First-principles data

PBEsol run on CaMgSn2 [P4/mmm], wavelength: 633, thickness: 10 finished: minimum ħω_p over polarizations = 5.79 eV, power reflection coefficient at 633 nm = 71 %, −Re(ε)/Im(ε) at a wavelength of 633 nm = 0.95, perceptual lightness L* = 85, a* (CIE 1976 L*a*b*) = 2, CIE b* = 3
PBE run on IrRhAl2 [P4/mmm] finished: mean atomic volume = 13.6 Å³/atom
r²SCAN run on Er₃Li₃Sb₄ [I4̄3d, No. 220] finished: ΔHf = -0.80 eV atom⁻¹
r²SCAN run on Ca₅Sb₂O₂ [Pbam, No. 55] finished: lowest hole effective mass in any crystal direction = 0.13 m₀, effective hole mass mh* along the direction of largest mass = 1.23 m₀, valence-band DOS effective mass = 0.54 m₀, energy separation to the next band at the valence band maximum = 0.12 eV, smallest energy separation to the next band among states near the valence band maximum = 0.05 eV, absolute VBM offset between spin channels = 0.00 eV
PET-OMAD-S (machine-learned potential) run on Sn₃STe₂ [P3̄m1, No. 164] finished: VRH shear modulus G = 23.11 GPa, modulus of elasticity (Hill average) = 59.90 GPa, elastic tensor component C11 = 79.82 GPa, elastic tensor component C12 = 28.13 GPa, elastic tensor component C13 = 41.17 GPa, elastic tensor component C33 = 60.41 GPa
HSE06 run on K2NaCl3 [P-3m1] finished: computed minimum vertical gap between the valence and conduction bands = 6.52 eV
r²SCAN run on KEuS2 [R-3m] finished: ρ_calc = 3.87 g cm⁻³, energy relative to the most stable decomposition products = 22 meV/atom, crystal binding energy relative to isolated atoms = 4.09 eV atom⁻¹, N(EF) = 0.66 per eV per atom
PBEsol run on diamond cubic Sn, -3% (001) biaxial strain finished: near-Fermi-level density of states (DOS, window half-width ≈ 0.2 eV) = 0.071 states/eV per atom, E_strained − E_unstrained = 12.25 meV/atom, mean in-plane stress σ∥ (positive = tensile) = -1.973 GPa
HSE06 run on GeSiS₃ [P2₁/c, No. 14] finished: computed energy gap = 2.90 eV
r²SCAN run on ZnFe₃ [Pm3̄m, No. 221] finished: FM stabilisation energy against the most favourable competing order = 135 meV per magnetic atom
HSE06 run on zinc-blende ZnSe finished: computed Eg^dir = 2.502 eV [experiment: band gap = 2.7 eV (p-type)]
a learned potential, harmonic, on a structure that the potential relaxed and DFT didn't run on CaBe3O4 [Ama2] finished: lowest Γ-point optical phonon frequency from a machine-learned potential (negative if imaginary) = 85 cm-1, highest Γ-point phonon frequency without LO-TO splitting (machine-learning potential) = 1021 cm-1, lowest cell-doubling zone-boundary phonon frequency (MLIP, imaginary modes shown as negative) = 19 cm-1, MLIP minimum phonon frequency ω_min (negative if imaginary, otherwise 0) = 0 cm-1, MLIP maximum phonon frequency = 1152 cm-1, average phonon frequency from a machine-learning interatomic potential = 545 cm-1